Calculated properties

At the r²SCAN level, Ag₂GaAlO₄ (space group I4̄) shows a mean Bader charge (Ag) of 0.61 e, a mean Bader charge (Ga) of 1.94 e, a mean Bader charge (Al) of 2.56 e and a mean Bader charge (O) of -1.43 e. According to r2SCAN+rVV10, Na₂Ga₂Te₃Se (space group C2) has a mean Bader charge (Na) of 0.85 e, a mean Bader charge (Ga) of 0.83 e, a mean Bader charge (Te) of -0.79 e and a mean Bader charge (Se) of -0.98 e. According to r²SCAN, Au4ZnIn (space group Imma) has a mean Bader charge (Au) of -0.36 e, a mean Bader charge (Zn) of 0.70 e and a mean Bader charge (In) of 0.75 e. At the r²SCAN level, Ba₂CaWN₄ (space group Fddd) shows a mean Bader charge (Ba) of 1.43 e, a mean Bader charge (Ca) of 1.47 e, a mean Bader charge (W) of 2.26 e and a mean Bader charge (N) of -1.65 e.